First-principles data

Calculations on ordered CuIn0.5Ga0.5Se2 (space group I-4, #82) with WC yield an energy of mixing ΔE_mix (reference states: CuInSe2 and CuGaSe2, both in space group I-42m) of -4.354 meV atom⁻¹.